DFT results

DFT-PBE predicts that Li [Im-3m] (at 3 GPa) has an incompressibility of 23 GPa. Experiment gives Li (Im-3m) at ambient pressure a bulk modulus of 12.1 GPa.
HSE06@PBE gives Ge2ZrO6 [Immm, no. 71] a calculated band-gap energy of 1.82 eV.
strained cells' levels (r2SCAN, without spin-orbit coupling) predicts that 2H-LiNbS2 [P63/mmc, no. 194] (temperature: 300, bands: hse06, carriers: holes, doping: 19) has a hole deformation potential of 3.1 eV.
DFT-PBEsol predicts that ordered Mg0.5Hg0.5S [P-4m2, no. 115] (remark: doubtful) has a static dielectric constant of 12.1.
DFT-HSE06 gives double perovskite Ba2ZnMoO6 a calculated minimum vertical gap between the valence and conduction bands of 3.67 eV.
DFT-r2SCAN predicts that Co2Ga2S5 [C2] has a maximum on-site magnetic moment of 2.24 μB, a saturation magnetization of 0.00 T and an E(lowest non-FM order) − E(FM) of -100 meV per magnetic atom.
DFT-r2SCAN predicts that Fe3Ge2B [P6/mmm, no. 191] has a crystallographic density Dx of 7.00 g cm⁻³, a signed distance to the hull of all other phases (positive above) of 175 meV per atom, a cohesion energy of 4.62 eV/atom and a D(EF) of 0.21 per eV per atom.
DFT-r2SCAN gives wulfenite (PbMoO4) [I41/a] a largest principal effective mass of holes of 3.64 m0, a vertical energy spacing from the valence band edge to the next band below of 0.61 eV, a minimum CB to CB+1 separation ΔE_min around the CBM of 0.44 eV and a smallest separation ΔE_min to the next band for near-edge hole states of 0.20 eV.